Calculated properties

C14 Laves phase Mg2Ba was studied in DFT-r2SCAN, where its superconducting gap Δ equals 0.032 meV, its London length λL equals 78 nm, its coherence length equals 1900 nm, its electronic specific heat coefficient γ including electron-phonon enhancement equals 7.2 mJ/(K² mol of formula units), its total DOS at the Fermi level (both spins) equals 0.72 per eV per atom and its ħΩ_p equals 3.0 eV.
orthorhombic WTi [Amm2, no. 38] was studied in DFT-r2SCAN, where its superconducting gap Δ equals 0.25 meV, its relative spread of the superconducting gap equals 38 %, its London length λL equals 54 nm, its coherence length equals 210 nm, its electronic specific heat coefficient γ including electron-phonon enhancement equals 6.4 mJ/(K² mol of formula units) and its total DOS at the Fermi level (both spins) equals 0.90 per eV per atom.
tetragonal Ni2LaGeAs [P4/nmm, no. 129] was studied in DFT-r2SCAN, where its superconducting gap Δ equals 0.071 meV, its relative spread of the superconducting gap equals 160 %, its London length λL equals 54 nm, its coherence length equals 1000 nm, its electronic specific heat coefficient γ including electron-phonon enhancement equals 8.1 mJ/(K² mol of formula units) and its total DOS at the Fermi level (both spins) equals 0.48 per eV per atom.
Within DFT-r2SCAN, hexagonal NbZrB4 [P6/mmm, no. 191] is found to have a superconducting gap Δ of 0.059 meV, a London length λL of 33 nm, a coherence length of 2300 nm, an electronic specific heat coefficient γ including electron-phonon enhancement of 4.3 mJ/(K² mol of formula units), a total DOS at the Fermi level (both spins) of 0.22 per eV per atom and a ħΩ_p of 7.0 eV.
Within PBEsol + SOC, B19 IrW is found to have a superconducting gap Δ of 0.062 meV, a London length λL of 39 nm, a coherence length of 1400 nm, an electronic specific heat coefficient γ including electron-phonon enhancement of 4.0 mJ/(K² mol of formula units), a total DOS at the Fermi level (both spins) of 0.60 per eV per atom and a ħΩ_p of 6.0 eV.
Zr3NbC2N2 [R-3m] was studied in DFT-r2SCAN, where its superconducting gap Δ equals 1.5 meV, its relative spread of the superconducting gap equals 43 %, its London length λL equals 42 nm, its coherence length equals 61 nm, its electronic specific heat coefficient γ including electron-phonon enhancement equals 9.9 mJ/(K² mol of formula units) and its total DOS at the Fermi level (both spins) equals 0.30 per eV per atom.
tetragonal CoNb4P [P4/mcc, no. 124] was studied in DFT-r2SCAN, where its superconducting gap Δ equals 0.41 meV, its relative spread of the superconducting gap equals 27 %, its London length λL equals 100 nm, its coherence length equals 71 nm, its electronic specific heat coefficient γ including electron-phonon enhancement equals 16 mJ/(K² mol of formula units) and its total DOS at the Fermi level (both spins) equals 0.73 per eV per atom.
Within DFT-r2SCAN, orthorhombic Zn3PdBa4 [Pmm2, no. 25] is found to have a superconducting gap Δ of 0.26 meV, a relative spread of the superconducting gap of 40 %, a London length λL of 100 nm, a coherence length of 150 nm, an electronic specific heat coefficient γ including electron-phonon enhancement of 29 mJ/(K² mol of formula units) and a total DOS at the Fermi level (both spins) of 0.88 per eV per atom.
Within DFT-r2SCAN, tetragonal Nb2TiB2 [P4/mbm, no. 127] is found to have a superconducting gap Δ of 0.10 meV, a London length λL of 53 nm, a coherence length of 560 nm, an electronic specific heat coefficient γ including electron-phonon enhancement of 10 mJ/(K² mol of formula units), a total DOS at the Fermi level (both spins) of 0.61 per eV per atom and a ħΩ_p of 4.5 eV.
hexagonal GaCaGe [P63/mmc, no. 194] was studied in DFT-r2SCAN, where its superconducting gap Δ equals 0.58 meV, its relative spread of the superconducting gap equals 98 %, its London length λL equals 120 nm, its coherence length equals 80 nm, its electronic specific heat coefficient γ including electron-phonon enhancement equals 3.4 mJ/(K² mol of formula units) and its total DOS at the Fermi level (both spins) equals 0.26 per eV per atom.
Y3Mg3Pt2Cu [P-62m] was studied in DFT-r2SCAN, where its superconducting gap Δ equals 0.069 meV, its London length λL equals 62 nm, its coherence length equals 860 nm, its electronic specific heat coefficient γ including electron-phonon enhancement equals 22 mJ/(K² mol of formula units), its total DOS at the Fermi level (both spins) equals 0.72 per eV per atom and its ħΩ_p equals 3.8 eV.
tetragonal BiZrSc [P4/nmm, no. 129] was studied in PBEsol + SOC, where its superconducting gap Δ equals 0.085 meV, its London length λL equals 72 nm, its coherence length equals 550 nm, its electronic specific heat coefficient γ including electron-phonon enhancement equals 9.7 mJ/(K² mol of formula units), its total DOS at the Fermi level (both spins) equals 0.94 per eV per atom and its ħΩ_p equals 3.3 eV.